formula & space group & theory & volume at 300 K with vibrations by r2SCAN [Å³ per atom] \\
\hline
Ge$_8$STe$_7$ & R3m, rhombohedral & r2SCAN+rVV10, at 300 K with vibrations & 26.88 \\
Mg$_3$Nb$_2$O$_8$ & C2/m, monoclinic & r2SCAN, at 300 K with vibrations & 11.92 \\
RuPdAs6 & Pn-3 & r2SCAN, at 300 K with vibrations & 19.69 \\